| formula | space group | system | theory | surface electron affinity (EA) [eV] |
|---|---|---|---|---|
| H6Mg2Na2Ni | Pnma | (110) slab, outermost layer NaH, subsurface NaMg2H2, from the bulk band edges | HSE06 | 0.86 |
| O5PdTe2 | C2/c | (100) slab, outermost layer Te, subsurface 2 O, from the bulk band edges | r²SCAN+rVV10 | 3.77 |